DFT results

| compound | symmetry | functional | volume [Å³/atom] |
|---|---|---|---|
| Cu2HgSnS3Te | Cm | HISS | 23.3 |